Simulation summary

crystal, symmetry, functional, remark, result
3C-SiC, F-43m, r2SCAN+D4, -, unit cell volume (8 atoms) 82.12 Å³
LuB3O6, Ibam, r²SCAN, -, unit cell volume 381.2 Å³; number of atoms in the cell 40
AuAgK2Se2, Amm2, HSE06, -, unit cell volume (12 atoms) 336.1 Å³
MoTaN2, P4/mmm, PBE, -, volume of the conventional unit cell 41.96 Å³; number of formula units Z 1
LaAlN2, I-42d, r²SCAN, -, unit cell volume (Z = 4) 225.6 Å³
Pt4CsGe4, I4/m, r²SCAN, -, unit cell volume 370.8 Å³; number of formula units Z 2
B2NSb, P-6m2, rev-vdW-DF2, -, cell volume V 61.57 Å³; number of formula units Z 1; volume per atom 15.39 Å³
ordered Ba0.5Ca0.5ZrO3, P4/mmm, PBEsol, -, unit-cell volume (10 atoms) 141.7 Å³
IrSc2Mg, P4/mmm, LDA, -, volume of the conventional unit cell 77.01 Å³; number of formula units Z 1
V2NaO5, Cmcm, r2SCAN+U, -, unit cell volume 448.0 Å³; number of atoms in the cell 32
AgAuO8I2, R3m, MACE-MPA-0+D3(BJ) (machine-learned potential), -, "unit cell volume (hexagonal axes, 36 atoms) 1175 Å³; volume per atom 32.65 Å³"
Cu5YO8Cl, Immm, r²SCAN, -, cell volume V 379.5 Å³; number of formula units Z 2
NiTi5Sb3, P63/mcm, r²SCAN, -, unit-cell volume 312.1 Å³; number of atoms in the cell 18; volume per atom 17.34 Å³
Al3GeP2, I-4m2, r²SCAN, -, unit-cell volume 258.5 Å³; number of atoms in the cell 12
Ni3CoGeSi, P3m1, PET-OMat-S (machine-learned potential), -, cell volume (Z = 1) 67.80 Å³
CuPS, Pbcn, r²SCAN, -, cell volume V 829.4 Å³; number of atoms in the cell 48; volume per atom 17.28 Å³
A15 V3Ge, -, AM05, -, volume of the conventional unit cell (8 atoms) 103.7 Å³
CrAl3Ac4O12, Im-3m, r²SCAN, -, cell volume V 468.0 Å³; number of atoms in the cell 40; volume per atom 11.70 Å³
Sm2BaO4, Pnma, HSE06, -, volume of the conventional unit cell 462.3 Å³; number of atoms in the cell 28
FeCdSeTe, R3m, PBEsol, not the ground state, "unit cell volume (hexagonal axes, 12 atoms) 321.3 Å³"
BiSbTe3, R3m, PBE+D3(BJ), -, unit cell volume (hexagonal axes) 484.9 Å³; number of atoms in the cell 15
ordered Ag2Se0.25S0.75, Pm-3m, PET-OMat-S (machine-learned potential), -, cell volume V (12 atoms) 249.2 Å³
CdCl2, R-3m, LDA, -, "volume of the conventional unit cell (hexagonal axes, Z = 3) 206.7 Å³"
Au3Ag2, P4/m, r2SCAN+rVV10, -, cell volume V (10 atoms) 170.6 Å³
NbW2, P-3m1, PBEsol, -, unit-cell volume (3 atoms) 48.53 Å³
BiAl3Ga12P16, I-43m, r2SCANh, -, unit-cell volume 1339 Å³; number of formula units Z 2; volume per atom 20.92 Å³
Li2TeCl6, P-31c, rev-vdW-DF2, -, unit cell volume (Z = 2) 420.7 Å³
β-MoSi2, P6222, r²SCAN, -, cell volume V 119.9 Å³; number of formula units Z 3
Mo2Ba4S7O, C2/m, r²SCAN, -, unit cell volume 665.9 Å³; number of atoms in the cell 28; volume per atom 23.78 Å³
SnS, P63/mmc, PBEsol, -, cell volume (4 atoms) 95.00 Å³
SnGeSc4Te8, C222, WC, -, conventional cell volume 821.5 Å³; number of formula units Z 2
TaV2TiC4, Pmm2, PET-OMAD-S (machine-learned potential), -, cell volume 76.93 Å³; number of atoms in the cell 8